First-principles data

Compound	Symmetry	System	Method	Result
Nb₄H₃Se₂S₆	P-6m2, No. 187	-	r2SCAN+rVV10	energy above hull (E_hull) 7 meV atom⁻¹; crystal binding energy relative to isolated atoms 4.88 eV/atom; Fermi-level density of states 0.09 per eV per atom; unrenormalised electronic heat capacity coefficient 3.1 mJ/(mol K²); density ρ 4.83 g/cc
solid Ag₉In₄	-	-	r2SCAN	reaction volume change ΔV/V0 (elements → compound) -6.21 %; ΔHf -70.3 kJ/mol; energy with respect to the most stable combination of other phases -18 kJ/mol
cubic YOF	F-43m	-	r2SCAN	S_vib(50 K) 2.4 J/(mol K); S_vib(100 K) 12.3 J/(mol K); S_vib(200 K) 38.4 J/(mol K); S_vib(298 K) 60.9 J/(mol K); S_vib(600 K) 108.0 J/(mol K); S_vib(1000 K) 144.9 J/(mol K)
L12 FePd3	Pm-3m	-	r2SCAN	heat capacity at constant volume (50 K) 31.2 J/(mol K); heat capacity at constant volume (100 K) 68.8 J/(mol K); heat capacity at constant volume (200 K) 90.0 J/(mol K); heat capacity at constant volume (298 K) 95.2 J/(mol K); heat capacity at constant volume (600 K) 98.8 J/(mol K); heat capacity at constant volume (1000 K) 99.2 J/(mol K)
AlIn₂N₃	Imm2, No. 44	-	PBEsol	lowest Γ-point phonon frequency excluding acoustic modes (imaginary reported as negative) 107.7 cm^-1; linear CTE α_avg (300 K) 3.664 ppm/°C; Grüneisen parameter at 300 K 0.764; Cp (300 K) 109.92 J/(mol K); entropy at 298.15 K 111.84 J/(mol K)
BaMg₂Ga₂N₄	Cm, No. 8	-	r2SCAN	S_vib(50 K) 10.8 J/(mol K); S_vib(100 K) 42.3 J/(mol K); S_vib(200 K) 114.3 J/(mol K); S_vib(298 K) 176.4 J/(mol K); S_vib(600 K) 311.4 J/(mol K); S_vib(1000 K) 421.2 J/(mol K)
Cr₂Pt₉Zn	P4/mmm, No. 123	-	r2SCAN	energy above hull (E_hull) 0.0 meV atom⁻¹; crystal binding energy relative to isolated atoms 5.32 eV/atom; Fermi-level density of states 0.95 per eV per atom; unrenormalised electronic heat capacity coefficient 26.8 mJ/(mol K²); density ρ 18.01 g/cc; formation energy with SOC -0.337 eV/atom
RuPt₃	-	(110)-cut slab, about 10 Å thick ({100} on the underlying cubic axes), with Au for the outermost Pt	PBEsol+DMFT	linear specific heat coefficient γ 25.136 mJ/(mol K²)
Sr₅Rh₁₉P₁₂	P-62m, No. 189	-	r2SCAN	energy above hull (E_hull) 14 meV atom⁻¹; crystal binding energy relative to isolated atoms 5.21 eV/atom; Fermi-level density of states 0.59 per eV per atom; unrenormalised electronic heat capacity coefficient 50.0 mJ/(mol K²); density ρ 8.24 g/cc
TiNiPtZn	I-4m2, No. 119	-	r2SCAN	energy above hull (E_hull) 0.0 meV atom⁻¹; crystal binding energy relative to isolated atoms 4.80 eV/atom; Fermi-level density of states 0.24 per eV per atom; unrenormalised electronic heat capacity coefficient 2.28 mJ/(mol K²); density ρ 11.27 g/cc; formation energy with SOC -0.668 eV/atom
Sr2InSn2	P4/mnc	-	r2SCAN	energy above hull (E_hull) 69 meV atom⁻¹; crystal binding energy relative to isolated atoms 3.13 eV/atom; Fermi-level density of states 0.25 per eV per atom; unrenormalised electronic heat capacity coefficient 2.90 mJ/(mol K²); density ρ 5.43 g/cc; formation energy with SOC -0.632 eV/atom
V₆NiGa	Pm-3, No. 200	-	PBEsol+DMFT	linear specific heat coefficient γ 60.128 mJ/(mol K²)
MoPd₉Zn₂	P4/mmm, No. 123	-	r2SCAN	energy above hull (E_hull) 32 meV atom⁻¹; crystal binding energy relative to isolated atoms 4.04 eV/atom; Fermi-level density of states 0.67 per eV per atom; unrenormalised electronic heat capacity coefficient 19.1 mJ/(mol K²); density ρ 11.19 g/cc
Ni₂Ru₂Ir	P2₁/m, No. 11	-	r2SCAN	energy above hull (E_hull) 93 meV atom⁻¹; crystal binding energy relative to isolated atoms 5.75 eV/atom; Fermi-level density of states 1.20 per eV per atom; unrenormalised electronic heat capacity coefficient 14.20 mJ/(mol K²); density ρ 13.58 g/cc; formation energy with SOC 0.053 eV/atom
Y2InSn2	P4/mbm	-	r2SCAN	energy above hull (E_hull) 68 meV atom⁻¹; crystal binding energy relative to isolated atoms 4.09 eV/atom; Fermi-level density of states 0.49 per eV per atom; unrenormalised electronic heat capacity coefficient 5.75 mJ/(mol K²); density ρ 6.53 g/cc; formation energy with SOC -0.658 eV/atom
Ba₃Ir₂Ga₃	Cmcm, No. 63	-	r2SCAN	energy above hull (E_hull) 39 meV atom⁻¹; crystal binding energy relative to isolated atoms 4.12 eV/atom; Fermi-level density of states 0.58 per eV per atom; unrenormalised electronic heat capacity coefficient 10.96 mJ/(mol K²); density ρ 7.72 g/cc; formation energy with SOC -0.497 eV/atom